DFT results

Formula; Symmetry; Functional; Result
ZrHfO₂Se₂; R3m; r2SCAN; "cell volume V (hexagonal axes, 18 atoms) 333.2 Å³; volume per atom 18.51 Å³"
bismuth niobium oxide (Bi₂NbO₅); P2₁/c; r2SCAN+rVV10; conventional cell volume (Z = 4) 482.9 Å³
IrPt2Si4; C2/m; PBEsol; volume of the conventional unit cell (14 atoms) 213.3 Å³
copper silver phosphide (Cu₇AgP₁₆); P1; r2SCAN; "unit-cell volume 392.2 Å³; number of atoms in the cell 24"